r2SCAN and r2SCAN+rVV10 predicts that Sn<sub>2</sub>O<sub>3</sub> (C2/m, monoclinic) has a high-frequency dielectric constant of 5.31, an ε<sub>ionic</sub> of 5.18, a refractive index (RI) of 2.30, a Δn of 0.590, a sub-bandgap reflectance of 0.156 and an electronic polarisability of 11.0 Å³ per formula unit. Boltzmann equation in r2SCAN+U+rVV10 gives TiAlCl<sub>6</sub> (P-31m, trigonal) (temperature: 300, grain: 20) an average phonon linewidth-to-frequency ratio at 300 K from the Boltzmann transport equation with r2SCAN+U of 5.08 % and a wave-like tunneling fraction of the lattice thermal conductivity at 300 K from the Boltzmann transport equation with r2SCAN+U of 3.89 %.